Simulation summary

At the r2SCAN+rVV10 level, KOsONBr5 (space group P-1, No. 2) shows a mean K Bader volume of 21.7 Å3, a mean Os Bader volume of 14.4 Å3, a mean O Bader volume of 16.3 Å3, a mean N Bader volume of 11.0 Å3 and a mean Br Bader volume of 35.4 Å3.

According to HSE06, Tl2AsOF5 (space group I4mm, No. 107) has a computed minimum vertical gap between the valence and conduction bands of 4.55 eV, a computed Eg^SOC of 4.38 eV and a computed minimum direct band gap with spin-orbit coupling of 4.38 eV.

According to r2SCAN+rVV10, amorphous (Hf0.72Ti0.28)O2 (remark: a learned potential made the glass; this method failed its lab check; its conductivities tend to be low) has an Allen-Feldman thermal conductivity at 100 K of 0.405 W/mK, an Allen-Feldman thermal conductivity at 150 K of 0.576 W/mK, an Allen-Feldman thermal conductivity at 200 K of 0.710 W/mK, an Allen-Feldman thermal conductivity at 250 K of 0.809 W/mK, an Allen-Feldman thermal conductivity at 400 K of 0.974 W/mK and an Allen-Feldman thermal conductivity at 500 K of 1.03 W/mK.

According to PBEsol, AuPAs (space group P213) has a νH of 0.359, a polycrystalline longitudinal sound velocity of 4.282 km s⁻¹, a polycrystalline transverse sound velocity of 2.006 km s⁻¹ and a Debye temperature (elastic) of 253.8 K.

According to HSE06, Mg3Pd (space group P63cm, No. 185) has an electronic DOS in a window of about ±0.4 eV centered on the Fermi energy of 0.371 states/eV per atom.

At the r2SCAN+rVV10 level, C13H13BrO4S (space group P-1, No. 2) shows an electron mass 14° off the [10−1] direction of 3.1 mₑ, an electron mass 20° off the [101] direction of 7.7 mₑ and an electron effective mass at 9° from the normal to the ac plane of 11 mₑ.

According to r2SCAN+rVV10 with HSE06 band edges, W2B(001)/CaF2(110) (remark: this method failed a lab check: a barrier's change between two metals on one substrate) has a Schottky barrier Φn of 3.21 eV and a Schottky barrier Φp of 6.28 eV.

At the PBEsol+DMFT at 600 K with U = 4.4 eV, paramagnetic level, SrTiSi4N7 (space group P63mc) (u: 4.4, double counting: following, bands: pbesol, kelvin: 600) shows a paramagnetic DMFT band gap of 0.7 eV, a largest long-lived local moment along one axis in paramagnetic DMFT of 0.90 μ_B and a max. local √⟨m_z²⟩ (DMFT) of 1.39 μ_B.

According to r2SCAN+U, MgFe4P12O36 (space group P1, No. 1) has a stiffness coefficient c44 of 29.6 GPa, a stiffness coefficient c55 of 45.1 GPa, a stiffness coefficient c14 of 0.0 GPa, a stiffness coefficient c15 of 1.9 GPa and a stiffness coefficient c24 of 1.9 GPa.

At the r2SCAN level, a (0001)-oriented surface of cesium graphite (space group P6222, No. 180) (outermost layer a half layer of Cs, subsurface 8 C) shows a mean in-plane tensile surface stress of 0.6 N/m.

According to r2SCAN, amorphous Hf-La-O (cation ratio Hf:La = 57:43) (remark: a learned potential made the glass) has a static relative permittivity εr of 23.586.

According to r2SCAN, TaNbCo3Cu (space group R3m, No. 160) has a softest optical mode frequency at q = 0 (negative if unstable) of -79.68 cm⁻¹.